Sc2AlSi2 (Immm) | DFT-r2SCAN | net magnetic moment 0.00 μB per formula unit
Fe6HgO8 (Fm-3m) | PBE+U (remark: another spin order may be lower) | total spin moment per formula unit 22.01 μB
KLaReTcO6 (P-6m2) | DFT-HSE06 | total magnetic moment 0.00 μB per formula unit
La4Rh7Ga6 (Im-3m) | DFT-r2SCAN | total magnetization 0.00 μB per formula unit
CuAgB2F10 (P4) | DFT-HSE06 (remark: doubtful: the k-mesh, or the interpolation on it, may be too coarse; another spin order may be lower) | magnetic moment 0.80 μB/formula unit
CsScMnCl6 (P312) | DFT (LDA) | total magnetization 5.00 μB per formula unit
Sc2NiInO6 (R3) | LDA+U (remark: another spin order may be lower) | total spin moment 3.0 μB/formula unit
DyPt2Si2 (P4/nmm) | DFT-r2SCAN (remark: other calculations of this phase find no net moment) | total spin moment 4.66 μB/formula unit
SrPdH (Cmcm) | DFT-r2SCAN | magnetic moment 0.00 μB per formula unit
Ta4C3 (R3m) | DFT-r2SCAN | total magnetic moment per formula unit 0.00 μB
Ni3Fe2CrO7F (Imma) | r2SCAN+U | magnetic moment per formula unit 0.00 μB
Ba4In6O13 (Iba2) | DFT-r2SCAN | total spin moment 0.00 μB per formula unit